r2SCAN+U run on Mn2IrO6 (P-421m) finished: conventional cell volume = 175.5 Å³, number of atoms in the cell = 18